DFT-HSE06 gives the (110) surface of Zr3Au [P4/mmm] (11.3 Å film) (remark: doubtful: it includes the strain energy of another functional's geometry) a specific surface energy of 1.69 J/m2.
Eliashberg theory (on r²SCAN's linear response, with PBEsol's spin-orbit correction) gives rock-salt thorium mononitride [Fm-3m, #225] a ξ<sub>0</sub> (clean limit, r2SCAN + any SOC correction) of 67 nm, a λ⟨ω²⟩ (r2SCAN, with any SOC correction) of 567 meV² and an ω<sub>log</sub> of 20.6 meV.
HSE06 with spin–orbit coupling gives holes in monoclinic Ba<sub>2</sub>LaAg<sub>5</sub>Se<sub>6</sub> [C2/m, #12] a maximum PF/τ at 300 K of 3.5 ×10¹⁰ W/(m K² s), a maximum PF/τ at 600 K of 8.4 ×10¹⁰ W/(m K² s) and a maximum PF/τ at 900 K of 16 ×10¹⁰ W/(m K² s).
DFT-r2SCAN predicts that ZrGe2O6 [C2/c] has a Ge NQCC (absolute value) of 22.2 MHz and a highest Ge NQR frequency of 3.66 MHz.